Computed values

We ran r2SCAN+U on cadmium nickel manganese fluoride (CdNi4Mn7F24) (space group P312) and found that its total spin moment per formula unit is 27.0 μB. We ran r2SCAN+rVV10 on LaTe2O5Cl (space group P-1) and found that its total magnetic moment is 0.00 μB per formula unit. We ran DFT (r2SCAN) on MgSiSe3 (space group Cm) and found that its net magnetic moment is 0.00 μB/formula unit. We ran WC on the Rh-Ni compound RhNi7 (space group Fm-3m) and found that its magnetic moment is 5.18 μB per formula unit. When BaZnOTe (space group R3m) is calculated with HSEsol, the total spin moment per formula unit is 0.00 μB. When rhombohedral BFO (space group R3c) is calculated with DFT-PBE (remark: not the ground state), the total magnetic moment is 3.73 μB per formula unit. We ran DFT (r2SCAN) on strontium ruthenium oxide (SrRu2O6) (space group Pmn21) and found that its magnetic moment is 0.00 μB per formula unit. We ran r2SCAN+U on SrThV2O8 (space group P21/c) and found that its net moment is 0.00 μB/formula unit. We ran DFT (LDA) on manganese cobalt antimonide (MnCoSb6) (space group C2/m) (remark: another spin order may be lower) and found that its magnetic moment per formula unit is 1.99 μB. We ran r2SCAN+U on RbBa2Cr2F11 (space group I4/mmm) and found that its total spin moment is 0.00 μB/formula unit. We ran DFT (r2SCAN) on the Eu-Pt-Hg compound EuPt4Hg (space group F-43m) and found that its total magnetic moment per formula unit is 0.00 μB. When LiOH·4H2O (space group P1) is calculated with r2SCAN+D4, the total spin moment is 0.00 μB per formula unit. We ran DFT (r2SCAN) on potassium magnesium zirconium fluoride (KMgZr2F11) (space group Cm) and found that its magnetic moment is 0.00 μB per formula unit. When palladium lead telluride (Pd3Pb2Te2) (space group Pmmn) is calculated with DFT (r2SCAN), the total spin moment is 0.00 μB/formula unit. When the Fe-Co-Zn compound FeCo5Zn2 (space group I4/mmm) is calculated with MS1 (remark: another spin order may be lower), the total magnetic moment per formula unit is 10.77 μB. We ran TASK on CuCl3 (space group C2/m) (remark: not the ground state) and found that its total spin moment per formula unit is 2.0 μB. When Gd3S2F4 (space group I4/mmm) is calculated with DFT (r2SCAN) (remark: another spin order may be lower), the net magnetic moment is 20.63 μB/formula unit. When BeICl (space group C2/c) is calculated with r2SCAN+rVV10, the total magnetic moment is 0.00 μB per formula unit. When the Fe-Zn compound Fe3Zn2 (space group P-1) is calculated with DFT (r2SCAN), the total spin moment per formula unit is 7.8 μB. When bismuth oxide bromide (space group P213) is calculated with HSEsol, the total magnetic moment per formula unit is 0.00 μB. We ran r2SCAN+rVV10 on SnIn8Hg2Se3S13 (space group R3m) and found that its total spin moment per formula unit is 0.00 μB. When sodium yttrium sulfide (NaY2S3) (space group P63/mmc) is calculated with DFT (r2SCAN), the net moment is 0.00 μB/formula unit. When the Mg-V-Rh compound Mg3VRh4 (space group P4/mmm) is calculated with DFT (LDA), the total magnetic moment per formula unit is 0.00 μB. When cesium iron plutonium chloride (CsFePuCl6) (space group C2) is calculated with r2SCAN+U, the total magnetic moment is 1.00 μB per formula unit. We ran DFT (r2SCAN) on AlAmN2 (space group Fdd2) and found that its magnetic moment is 6.0 μB per formula unit. When CoCu (space group Cmmm) is calculated with DFT-PBE (remark: another spin order may be lower), the magnetic moment per formula unit is 1.67 μB. When Heusler AlPd2Sc is calculated with DFT (LDA), the net magnetic moment is 0.00 μB per formula unit. When sodium chromium oxide (Na3CrO4) (space group P-42m) is calculated with DFT (r2SCAN) (remark: the magnetic order is undecided), the total magnetic moment per formula unit is 1.00 μB. When W23Sn3Bi3 (space group Pma2) is calculated with r2SCAN+rVV10, the magnetic moment is 0.00 μB per formula unit. We ran DFT (r2SCAN) on MgZnS2 (space group Pmn21) and found that its net moment is 0.00 μB/formula unit. We ran HSE06+D3 on magnesium zinc oxide (Mg4ZnO5) (space group C2/m) and found that its magnetic moment per formula unit is 0.00 μB. When α-ZrNI (space group Pmmn) is calculated with r2SCAN+rVV10, the magnetic moment is 0.00 μB/formula unit.